Simulation summary

compound, space group, case, theory, remark, result
cubic SrPtGe, "P2₁3, no. 198", -, r2SCAN, -, λ at the reflectance dip 540 nm; reflectance at the dip minimum 44 %
amorphous 54HfO₂·24.1Al₂O₃·21.9Sc₂O₃, -, -, r2SCAN+rVV10, a learned potential made the glass, 300 K min. thermal conductivity (Cahill-Pohl) 1.1 W/mK; Cahill-Pohl lower limit to the thermal conductivity at high T 1.2 W/mK; longitudinal acoustic velocity 5.56 km/s; transverse sound velocity vt 2.96 km/s
cubic TmRh₃C, "Pm-3m, no. 221", -, r2SCAN, -, lowest principal value of ρe-ph at 300 K from r2SCAN with any correction for spin-orbit interaction 27.15 uOhm cm
rhombohedral LaFClI, "R3m, no. 160", -, rVV10, -, C33 28.64 GPa; C44 7.67 GPa; ν_VRH 0.293
monoclinic InGa₃N₄(010) [wurtzite (11-20)]/hexagonal InN(10-10) heterointerface, -, -, r2SCAN+rVV10 with HSE06 band edges, -, VBM of InGa₃N₄ relative to InN -0.32 eV; CBM of InGa₃N₄ relative to InN 1.18 eV
Mg4VO5, Immm, temperature: 300, "Boltzmann equation in PET-OMat, on a structure that the potential relaxed and DFT didn't", -, "relative weight of the Wigner coherence term in κ_lat at 300 K (BTE with an ML interatomic potential) 3.54 %; four-phonon scattering fraction for heat-carrying phonons at 300 K (BTE, MLIP) 8.7 %; phonon mean free path at 50% cumulative lattice thermal conductivity at 300 K (BTE, machine-learning potential) 35.2 nm; κ_lat (a axis, 300 K, MLIP-BTE) 29.05 W/mK; MLIP-based phonon thermal conductivity in the b direction at 300 K from Boltzmann transport theory 21.47 W/mK; κL along c at 300 K (MLIP-BTE) 18.41 W/mK"
WO3, Pm-3m, electrons, r2SCAN with spin–orbit coupling, "The undoped crystal's own electrons and holes change the coefficient by 10 μV/K or more up to 10¹⁹ per cm³ at 900 K, and the second set's often at heavier doping and lower temperature too. Those values hang on the gap, and on giving electrons and holes the same relaxation time. r2SCAN usually makes a gap too narrow. HSE06 gives these bands a gap of 1.51 eV", thermopower at 600 K for a doping level of 1e+18 cm⁻³ -556 μV/K; thermopower at 600 K for a doping level of 1e+19 cm⁻³ -372 μV/K; thermopower at 600 K for a doping level of 1e+20 cm⁻³ -210 μV/K; thermopower at 600 K for a doping level of 1e+21 cm⁻³ -79 μV/K
hexagonal Nb₂VMn₃, "P6₃/mmc, no. 194", -, r2SCAN, -, elastic shear modulus 81.4 GPa; Young modulus 203 GPa; lateral contraction ratio ν 0.25; density 7.63 g/cm3; hydrostatic bulk modulus 134 GPa; universal anisotropy 0.12
amorphous 37.9Ta₂O₅·62.1HfO₂, -, -, r2SCAN+rVV10, a learned potential made the glass, high-frequency dielectric constant ε∞ 4.25; static dielectric constant ε0 19.3
monoclinic Os₂OCl₈, "C2/m, no. 12", -, r2SCAN+rVV10, -, cohesive energy Ec including the spin-orbit interaction 3.41 eV/atom
HgP2, P63/mmc, "(0001) surface, ending in Hg over P, from the bulk band edges", r2SCAN+rVV10, -, surface electron affinity (EA) 4.39 eV
trigonal Ti₃SeCl₇, "P3, no. 143", calculated at 600 K, r2SCAN+U+rVV10, -, size of cubic forces relative to harmonic forces in per cent for classical thermal motion 27; four-phonon percentage of the total scattering rate of heat-carrying phonons 13; coherence contribution to lattice thermal conductivity in percent 15
Cs4Cd3F10, I4/mmm, -, r2SCAN shifted to the HSE06 gap, -, energy at which direct absorption first reaches 1 per micrometre 6.85 eV; calculated optical absorption onset relative to Eg 1.21 eV; energy at which direct absorption first reaches 10 per micrometre 7.55 eV; 589 nm absorption coefficient due to k-conserving transitions 0.00 per μm; theoretical maximum power conversion efficiency of a 0.5 μm thick solar cell from direct absorption 0.0 %
monoclinic La₂PdS₃, "C2/c, no. 15", -, r2SCAN+rVV10, elastically unstable, C11 87.7 GPa; C12 40.4 GPa; C13 69.0 GPa; C22 97.9 GPa; C23 58.6 GPa; C33 128 GPa
orthorhombic Y₂S₃, "Pnma, no. 62", -, r2SCAN with spin–orbit coupling, "The undoped crystal's own electrons and holes change the coefficient by 10 μV/K or more up to 10¹⁸ per cm³ at 900 K, and the second set's often at heavier doping and lower temperature too. Those values hang on the gap, and on giving electrons and holes the same relaxation time. r2SCAN usually makes a gap too narrow. HSE06 gives these bands a gap of 1.44 eV", undoped Seebeck coefficient at 600 K in the density-of-states scattering model -683 μV/K; undoped Seebeck coefficient at 900 K in the density-of-states scattering model -526 μV/K
tetragonal Ca₄BiSbO, "I4mm, no. 107", electrons in the conduction band, HSE06 with spin–orbit coupling, -, thermopower at 900 K for a doping level of 1e+18 cm⁻³ -504 μV/K; thermopower at 900 K for a doping level of 1e+19 cm⁻³ -312 μV/K; thermopower at 900 K for a doping level of 1e+20 cm⁻³ -151 μV/K